Formula & Space group & Case & Method & Remark & Result \\
\hline
BiBrO$_{2}$Sr & Cmcm, #63 & oxygen-on-bromine antisite (O$_{Br}$), defect formation energy minimized over growth conditions & r2SCAN with HSE06 band edges & - & formation energy (charge 0, Fermi level at VBM) 1.66 eV; formation energy (charge -1, Fermi level at VBM) 3.54 eV \\
skippenite (Bi$_{2}$Se$_{2}$Te) & R$\bar{3}$m, #166 & interstitial tellurium (Te$_{i}$), defect formation energy minimized over growth conditions & r2SCAN+rVV10 with HSE06 band edges & further charges may be stable & formation energy (charge +4, Fermi level at VBM) -0.56 eV; formation energy (charge +3, Fermi level at VBM) 0.20 eV; formation energy (charge +2, Fermi level at VBM) 0.67 eV \\
O$_{4}$ScTa & Pnc2, #30 & zirconium atom occupying a scandium lattice site (Zr$_{Sc}$), defect formation energy minimized over growth conditions & r2SCAN with HSE06 band edges & further charges may be stable & formation energy (charge +1, Fermi level at VBM) -4.16 eV; formation energy (charge 0, Fermi level at VBM) 0.56 eV \\
monoclinic MgO$_{4}$W & - & cerium atom occupying a magnesium lattice site (Ce$_{Mg}$), defect formation energy minimized over growth conditions & r2SCAN with HSE06 band edges & further charges may be stable & formation energy (charge +2, Fermi level at VBM) -5.27 eV; formation energy (charge +1, Fermi level at VBM) -2.33 eV; formation energy (charge 0, Fermi level at VBM) 1.94 eV \\
Mg$_{4}$N$_{4}$Ti & P$\bar{1}$, #2 & magnesium-on-titanium antisite (Mg$_{Ti}$), defect formation energy minimized over growth conditions & r2SCAN with HSE06 band edges & further charges may be stable & formation energy (charge 0, Fermi level at VBM) 3.23 eV; formation energy (charge -1, Fermi level at VBM) 4.12 eV; formation energy (charge -2, Fermi level at VBM) 5.81 eV \\
Cu$_{2}$GaInO$_{4}$ & P$\bar{3}$m1, #164 & missing oxygen atom (v$_{O}$), Wyckoff position 2d (1/3, 2/3, 0.1), most favorable growth conditions for the defect & r2SCAN with HSE06 band edges & further charges may be stable & formation energy (charge 0, Fermi level at VBM) 2.44 eV \\
HfSe$_{3}$ & P2$_{1}$/m, #11 & hydrogen interstitial (H$_{i}$), defect formation energy minimized over growth conditions & r2SCAN+rVV10 with HSE06 band edges & - & formation energy (charge +1, Fermi level at VBM) 1.23 eV; formation energy (charge 0, Fermi level at VBM) 1.79 eV; formation energy (charge -1, Fermi level at VBM) 2.94 eV \\
Cu$_{2}$InO$_{4}$Sc & P$\bar{3}$m1, #164 & indium-on-scandium antisite (In$_{Sc}$), defect formation energy minimized over growth conditions & r2SCAN with HSE06 band edges & - & formation energy (charge 0, Fermi level at VBM) 0.28 eV \\
Ag$_{3}$BiO$_{3}$ & I4$_{1}$, #80 & interstitial silver (Ag$_{i}$), in equilibrium with the competing phases the host would decompose into & r2SCAN with HSE06 band edges & further charges may be stable & formation energy (charge +1, Fermi level at VBM) 0.10 eV; formation energy (charge 0, Fermi level at VBM) 2.44 eV \\
LuO$_{2}$Rb & R$\bar{3}$m, #166 & chlorine atom occupying an oxygen lattice site (Cl$_{O}$), defect formation energy minimized over growth conditions & r2SCAN with HSE06 band edges & further charges may be stable & formation energy (charge 0, Fermi level at VBM) 4.59 eV \\
CaCuSb & P6$_{3}$/mmc, #194 & lanthanum atom occupying a calcium lattice site (La$_{Ca}$), defect formation energy minimized over growth conditions & r2SCAN with HSE06 band edges & - & formation energy (charge +1, Fermi level at VBM) 0.74 eV \\
Ba$_{2}$NdO$_{6}$Sb & R$\bar{3}$, #148 & fluorine atom occupying an oxygen lattice site (F$_{O}$), defect formation energy minimized over growth conditions & r2SCAN with HSE06 band edges & - & formation energy (charge +1, Fermi level at VBM) -2.14 eV; formation energy (charge 0, Fermi level at VBM) 2.46 eV; formation energy (charge -1, Fermi level at VBM) 6.20 eV \\
As$_{4}$Cd$_{2}$GeSi & I$\bar{4}$, #82 & missing arsenic atom (v$_{As}$), defect formation energy minimized over growth conditions & r2SCAN+rVV10 with HSE06 band edges & - & formation energy (charge -3, Fermi level at VBM) 5.04 eV \\
ternary skutterudite Rh2Ge3Se3 & R-3 & P on Se's site, site 18f at 0.02 0.19 0.33, in the growth that favours it most & r2SCAN with HSE06 band edges & - & formation energy (charge 0, Fermi level at VBM) 0.40 eV; formation energy (charge -1, Fermi level at VBM) 0.40 eV \\
BaF$_{7}$P & P$\bar{1}$, #2 & sodium atom occupying a barium lattice site (Na$_{Ba}$), defect formation energy minimized over growth conditions & r2SCAN with HSE06 band edges & further charges may be stable & formation energy (charge -1, Fermi level at VBM) 3.12 eV \\
MgMoTeO6 & P21212 & Mg on Te's site, in the growth that favours it most & r2SCAN+rVV10 with HSE06 band edges & further charges may be stable & formation energy (charge 0, Fermi level at VBM) 4.19 eV; formation energy (charge -1, Fermi level at VBM) 5.37 eV; formation energy (charge -2, Fermi level at VBM) 7.38 eV \\
Al$_{2}$MgO$_{4}$ spinel & Fd$\bar{3}$m, #227 & missing magnesium atom (v$_{Mg}$), defect formation energy minimized over growth conditions & r2SCAN with HSE06 band edges & - & formation energy (charge +4, Fermi level at VBM) 1.43 eV; formation energy (charge +2, Fermi level at VBM) 2.34 eV; formation energy (charge -1, Fermi level at VBM) 6.08 eV; formation energy (charge -2, Fermi level at VBM) 9.00 eV \\
Bi$_{4}$F$_{13}$K & I$\bar{4}$, #82 & missing potassium atom (v$_{K}$), defect formation energy minimized over growth conditions & r2SCAN with HSE06 band edges & further charges may be stable & formation energy (charge 0, Fermi level at VBM) 1.03 eV; formation energy (charge -1, Fermi level at VBM) 2.28 eV \\
Al$_{3}$NO$_{3}$ & R$\bar{3}$m, #166 & carbon atom occupying a nitrogen lattice site (C$_{N}$), defect formation energy minimized over growth conditions & r2SCAN with HSE06 band edges & - & formation energy (charge 0, Fermi level at VBM) 2.45 eV; formation energy (charge -1, Fermi level at VBM) 5.33 eV \\
BiTe$_{2}$Tl & R$\bar{3}$m, #166 & bismuth-on-thallium antisite (Bi$_{Tl}$), defect formation energy minimized over growth conditions & r2SCAN+rVV10 with HSE06 band edges & further charges may be stable & formation energy (charge +2, Fermi level at VBM) -0.24 eV; formation energy (charge +1, Fermi level at VBM) 0.42 eV; formation energy (charge 0, Fermi level at VBM) 1.09 eV \\
Hf$_{2}$N$_{2}$S & P$\bar{3}$m1, #164 & nitrogen-on-sulfur antisite (N$_{S}$), defect formation energy minimized over growth conditions & r2SCAN with HSE06 band edges & - & formation energy (charge 0, Fermi level at VBM) 3.16 eV; formation energy (charge -1, Fermi level at VBM) 3.17 eV \\
Se$_{5}$Si$_{2}$Sr$_{2}$ & P2$_{1}$/c, #14 & iodine atom occupying a selenium lattice site (I$_{Se}$), lattice site 4e (0.33, 0.51, 0.29), growth environment where the defect forms most readily & r2SCAN+rVV10 with HSE06 band edges & further charges may be stable & formation energy (charge +1, Fermi level at VBM) -0.57 eV \\
Ba$_{3}$In$_{2}$O$_{6}$ & I4/mmm, #139 & tin atom occupying an indium lattice site (Sn$_{In}$), defect formation energy minimized over growth conditions & r2SCAN with HSE06 band edges & - & formation energy (charge +1, Fermi level at VBM) -1.52 eV; formation energy (charge 0, Fermi level at VBM) 0.57 eV \\
BaS$_{4}$Tb$_{2}$ & Pnma, #62 & interstitial sulfur (S$_{i}$), defect formation energy minimized over growth conditions & r2SCAN+rVV10 with HSE06 band edges & further charges may be stable & formation energy (charge +2, Fermi level at VBM) 0.30 eV; formation energy (charge +1, Fermi level at VBM) 0.69 eV; formation energy (charge 0, Fermi level at VBM) 0.93 eV; formation energy (charge -1, Fermi level at VBM) 3.08 eV; formation energy (charge -2, Fermi level at VBM) 5.10 eV \\